DFT results

Task: estimate the AFQMC on cohesion (with the RPA's size correction) result for BaCa2MgSi2O8 in P-3.
Answer: cohesive energy by AFQMC 6.055 eV per atom and share of the cohesive energy that comes from correlation 30 %

Task: estimate the AFQMC on cohesion (with the RPA's size correction) result for rhombohedral Mg2GaSbO6 in R3.
Answer: cohesive energy by AFQMC 4.876 eV per atom and share of the cohesive energy that comes from correlation 40 %

Task: estimate the AFQMC on cohesion (with the RPA's size correction) result for SrO2 in Immm.
Answer: cohesive energy by AFQMC 4.48 eV per atom and share of the cohesive energy that comes from correlation 46 %